Calculated properties

r²SCAN+rVV10 with HSE06 band edges gives a film of ZrB12 (100) [Fm-3m] on AlN (11-20) [P6_3mc] (remark: this method failed a lab check: a barrier's change between two metals on one substrate) a φ_Bn of 2.73 eV and a φ_Bp of 2.92 eV.